Simulation summary

| formula | symmetry | theory | total magnetic moment per atom [μB per atom] |
|---|---|---|---|
| CuRh₅Sc₂B₂ | P4/mbm | r²SCAN | 0.00 |